Computed values

Al3GeV12 (Pmmm) / DFT (r2SCAN) / mean Bader charge (V) 0.22 e / mean Bader charge (Al) -0.41 e / mean Bader charge (Ge) -1.43 e
Ga2Hf5N3 (R-3m) / DFT (r2SCAN) / rms displacement along one axis at 298 K (Ga) 0.092 Å / rms displacement along one axis at 298 K (Hf) 0.054 Å / rms displacement along one axis at 298 K (N) 0.062 Å
hcp indium metal / BEEF-vdW (remark: doubtful) / mean Fermi velocity 13.28 10⁵ m/s
Br2Se2U (P-1) / r2SCAN+rVV10 / energy of formation -1.31 eV per atom
CsH3Mg (R-3m), Na_Mg center (site 1 of 2), 8.33% Na doping / DFT (r2SCAN) (remark: doubtful) / net spin moment of the cell 0.478 μB / largest spin moment on one atom 0.024 μB
AlSeCl7 (P1) / r2SCAN+rVV10 / bulk over shear modulus 1.65 / longitudinal sound speed 3.06 km/s / transverse sound speed 1.77 km/s / mean sound speed 1.96 km/s / Debye temperature 196 K / minimum lattice thermal conductivity 0.41 W/(m K)
O4RhSb (I4_1md) / DFT (r2SCAN) / refractive indices for light polarised (across c) 2.515 / refractive indices for light polarised (along c) 2.735
B8CaH4O15 (P2_1) / r2SCAN + SOC / r2SCAN gap with the coupling 6.10 eV